Computed values

* trigonal Li2ThAs2 in P-3m1, trigonal: r²SCAN-L unit-cell volume (5 atoms) 110.7 Å³
* corundum-type Co2O3: r²SCAN+U conventional cell volume (hexagonal axes, 30 atoms) 254.7 Å³
* hexagonal HfCuIn in P-62m, hexagonal: PBEsol volume of the unit cell 158.9 Å³, number of formula units Z 3
* tetragonal GeSb2Se4 in I-4m2, tetragonal: LDA conventional cell volume (14 atoms) 350.4 Å³
* hexagonal Ru5Al3 in P-6m2, hexagonal: PET-OMAD-S (machine-learned potential) unit cell volume 111.9 Å³, number of formula units Z 1
* triclinic In2AlGaS4 in P1, triclinic: PBEsol unit cell volume 189.1 Å³, number of atoms in the cell 8
* orthorhombic BaCl2 in Pnma, orthorhombic: PET-OMat-S (machine-learned potential) unit cell volume (12 atoms) 369.5 Å³
* WMoGe2Si2 in Amm2: PBE cell volume V 174.0 Å³, number of formula units Z 2
* tetragonal CoRh in P4/nmm, tetragonal: LDA cell volume V (Z = 2) 46.80 Å³
* monoclinic MgCd2Fe3O8 in C2/m, monoclinic: r²SCAN+U volume of the unit cell 329.8 Å³, number of formula units Z 2, volume per atom 11.78 Å³
* rhombohedral In5Al2N3P4 in R3m, rhombohedral: PET-OMAD-S (machine-learned potential) unit-cell volume (hexagonal axes) 818.1 Å³, number of atoms in the cell 42
* tetragonal MgPb3O4 in I4mm, tetragonal: vdW-DF-C09 (remark: doubtful: it relaxed to a cell whose proportions differ from the given one's by over 8%) unit-cell volume 295.6 Å³, number of formula units Z 2
* BaTb2PdO5 in P4/mbm: r2SCAN conventional cell volume 251.3 Å³, number of atoms in the cell 18
* tetragonal Ca2Fe2GeO7 in P-42_1m, tetragonal: PBE+U unit cell volume 340.8 Å³, number of atoms in the cell 24
* monoclinic CsAlTe2 in C2/c, monoclinic: LDA unit cell volume (Z = 4) 604.9 Å³
* monoclinic C7H8N2O2 in Cc, monoclinic: HSE06+D3 unit cell volume (Z = 4) 693.4 Å³, volume per atom 9.124 Å³
* wurtzite SiC: PET-OMAD-S (machine-learned potential) unit cell volume (4 atoms) 41.42 Å³, volume per atom 10.36 Å³
* orthorhombic LiFeSeS in I2_12_12_1, orthorhombic: r²SCAN+rVV10 volume of the conventional unit cell (16 atoms) 335.2 Å³
* Sn2O3 in Cmcm: rev-vdW-DF2 unit cell volume 288.8 Å³, number of formula units Z 4, volume per atom 14.44 Å³
* tetragonal WCoNi2Ge2 in P4mm, tetragonal: r2SCAN unit cell volume 78.50 Å³, number of formula units Z 1
* monoclinic MnCoSi2 in P2_1, monoclinic: r2SCAN unit cell volume 88.88 Å³, number of atoms in the cell 8, volume per atom 11.11 Å³
* Sr2ZrRuO6 in I4/m: PBEsol unit cell volume 255.8 Å³, number of atoms in the cell 20
* triclinic KSrCoF6 in P-1, triclinic: r²SCAN+U volume of the conventional unit cell (18 atoms) 238.3 Å³
* Ga2PAs in Pmc21: r2SCAN cell volume 171.6 Å³, number of formula units Z 2
* orthorhombic TaNb4Si2B in Fmmm, orthorhombic: PBE unit cell volume 977.3 Å³, number of formula units Z 8
* Hf6HgZn2C4Bi in P21/m: r2SCAN cell volume 458.1 Å³, number of formula units Z 2
* Pd3SnO8 in P2/m: r2SCAN unit-cell volume (24 atoms) 292.8 Å³
* rhombohedral Y2ScFe6Os3B6 in R-3m, rhombohedral: r2SCAN volume of the conventional unit cell (hexagonal axes, 54 atoms) 644.8 Å³
* γ-InSe in R3m, rhombohedral: MACE-MPA-0+D3(BJ) (machine-learned potential) conventional cell volume (hexagonal axes) 362.2 Å³, number of formula units Z 6
* wurtzite CdSe in P6_3mc, hexagonal: PBEsol unit cell volume 113.0 Å³, number of formula units Z 2
* tetragonal Sr2TiFeO6 in P4/mmm, tetragonal: PET-OMat-S (machine-learned potential) volume of the conventional unit cell 121.1 Å³, number of atoms in the cell 10
* orthorhombic SiPN3 in Pmn2_1, orthorhombic: r2SCAN cell volume 222.8 Å³, number of atoms in the cell 20, volume per atom 11.14 Å³